Simulation summary

Calculations on Bi₇ILa₈O₃₂ (space group No. 1) (spin-paired calculation) with r²SCAN yield a mass density of 7.44 g/cm^3 and a cohesive energy of 5.01 eV per atom.